DFT results

At the r²SCAN+D3(BJ) level, Hf3STe4Se (space group P1) shows a mean interatomic distance between tellurium and its 3 nearest neighbouring atoms of 2.886 Å.
According to sX-LDA, the (100) facet of NaBeP (sodium beryllium phosphide) (space group P4/nmm) (thickness t = 13.1 Å) has a theoretical direct band gap of 1.574 eV.
At the HISS level, neutral Ga_{Mg} in intermetallic MgGa5 (space group R32) (simulation box of 24 atoms) shows a D(E) averaged from about 0.4 eV below to about 0.4 eV above EF of 0.309 states/eV per atom.
At the DFT-r2SCAN level, ZrPd6Cu (space group P4/mmm) shows a second-order elastic constant C11 of 275 GPa, a second-order elastic constant C12 of 102 GPa, a second-order elastic constant C13 of 160 GPa, a second-order elastic constant C33 of 218 GPa, a second-order elastic constant C44 of 91.8 GPa and a second-order elastic constant C66 of 22.0 GPa.
At the DFT-r2SCAN level, AgScZrS4 (silver scandium zirconium sulfide) (space group Imma) (T = 300 K) shows an a-axis phonon thermal conductivity κph of 2.5 W/(m·K), a lattice thermal conductivity κl in the b direction of 2.2 W/(m·K) and a lattice thermal conductivity along the c axis of 2.1 W/(m·K).
At the DFT-r2SCAN level, neutral V_{Pd} in intermetallic Sc5Pd2Bi (space group I4/mcm) shows a change in net magnetic moment per vacancy of 0.00 Bohr magnetons.
According to DFT-r2SCAN, intermetallic MgNi4Rh (space group F-43m) has a Ni 3d partial density of states at the Fermi level per eV per Ni atom of 1.31 and a Rh 4d partial density of states at the Fermi level per eV per Rh atom of 1.67.
According to DFT-r2SCAN, Hf3SiO8 (space group P-43m) has a mass per unit volume of 9.20 g/cm3, a formation energy ΔEcp relative to the most competing phases of 69 meV/atom and a cohesive energy of 7.43 eV per atom.
According to PET-MAD-S 1.6 (machine-learned potential), Hf2PbGeO8 (space group Cmmm) has a wavenumber of the lowest-lying optical phonon at the Brillouin zone centre (negative if imaginary) of 76.30 cm-1, an average κL at 300 K of 13.68 W/(m·K) and an orientation-averaged phonon thermal conductivity at 300 K for isotopically pure material of 13.77 W/(m·K).
According to HSE06 + SOC, electrons in CaCu2S2 (calcium copper sulfide) (space group P-3m1) has a maximum S²σ/τ at 300 K of 6.6 ×10¹⁰ W/(m K² s), a maximum S²σ/τ at 600 K of 35 ×10¹⁰ W/(m K² s) and a maximum S²σ/τ at 900 K of 74 ×10¹⁰ W/(m K² s).
According to DFT-r2SCAN, 3R-AgNiO2 (space group R-3m) has a mean combined spin moment of each Ni atom and the polarization it induces of 1 Bohr magnetons.
According to DFT-r2SCAN, tetragonal Ta5Si3 has a Drude plasma frequency of 2.5 eV, a Fermi velocity vF (rms) of 0.30 ×10⁶ m/s, a density of states at the Fermi level for both spins of 0.41 per eV per atom, an electron–phonon mass-enhancement parameter λ of 0.44, a λtr of 0.45 and an energy below which phonons contribute 50% of the transport coupling constant λtr of 16 meV.